DFT results

- monoclinic LiTeO2Cl in P21/m: r²SCAN+rVV10 m_e* 0.98 m_0